Computed values

1. C26H20O4 (P-1): r2SCAN+rVV10 bulk modulus 12 GPa
2. ScHfCuZn (P4mm): r2SCAN bulk modulus 105 GPa
3. NbCoPtSi2 (I-4m2): HSE06 bulk modulus 225 GPa
4. Ca3Zr2TaN6 (C2/m): r2SCAN bulk modulus 187 GPa